Calculated properties

InSc₃S₆ [R3, no. 146] by AMSET without the carriers' screening of phonons (r²SCAN's bands fitted to HSE06's, with spin-orbit coupling) → ratio of POP to total scattering rate for holes in the pristine crystal at T = 900 K 98 %, best-to-worst-axis S²σ ratio at 900 K from AMSET, at the hole concentration that maximises the best-axis S²σ 1.3, maximum p-type power factor along the best axis at 900 K from AMSET 7.7 μW/(cm K²), AMSET electrical conductivity at 900 K for a hole concentration of 10¹⁹ cm⁻³ 4 S/cm, μh (p = 10¹⁹ cm⁻³, 900 K, AMSET) 3 cm²/(V s)